Calculated properties

Crystal & Symmetry & Theory & Result \\
\hline
orthorhombic YAu3 & No. 59 & DFT (r2SCAN) & states at the Fermi level per eV per atom of its element (Y 4d) 0.56; states at the Fermi level per eV per atom of its element (Au 5d) 0.052 \\
tetragonal IrPdIn2 & No. 123 & DFT (r2SCAN) & states at the Fermi level per eV per atom of its element (Ir 5d) 0.63; states at the Fermi level per eV per atom of its element (Pd 4d) 0.19; states at the Fermi level per eV per atom of its element (In 5s) 0.040; states at the Fermi level per eV per atom of its element (In 5p) 0.24 \\
MgPt3O8 & R-3m & r2SCAN+rVV10 & states at the Fermi level per eV per atom of its element (Pt 5d) 0.18; states at the Fermi level per eV per atom of its element (O 2p) 0.096 \\
orthorhombic LaPd3Ga & No. 74 & DFT (r2SCAN) & states at the Fermi level per eV per atom of its element (La 5d) 0.48; states at the Fermi level per eV per atom of its element (La 4f) 0.066; states at the Fermi level per eV per atom of its element (Pd 4d) 0.17; states at the Fermi level per eV per atom of its element (Ga 4s) 0.034; states at the Fermi level per eV per atom of its element (Ga 4p) 0.63 \\
Ni2Ir & C2/m & DFT (r2SCAN) & states at the Fermi level per eV per atom of its element (Ni 3d) 1.09; states at the Fermi level per eV per atom of its element (Ir 5d) 1.09 \\
tetragonal Sr2Au5Ge & No. 107 & DFT (r2SCAN) & states at the Fermi level per eV per atom of its element (Sr 4d) 0.25; states at the Fermi level per eV per atom of its element (Au 5d) 0.059; states at the Fermi level per eV per atom of its element (Ge 4s) 0.076; states at the Fermi level per eV per atom of its element (Ge 4p) 0.38 \\
monoclinic Ta2IrTe6 & No. 12 & r2SCAN+rVV10 & states at the Fermi level per eV per atom of its element (Ir 5d) 0.42; states at the Fermi level per eV per atom of its element (Ta 5d) 0.75; states at the Fermi level per eV per atom of its element (Te 5s) 0.014; states at the Fermi level per eV per atom of its element (Te 5p) 0.31 \\
RhH & Fm-3m & DFT (r2SCAN) & states at the Fermi level per eV per atom of its element (Rh 4d) 0.93; states at the Fermi level per eV per atom of its element (H 1s) 0.035 \\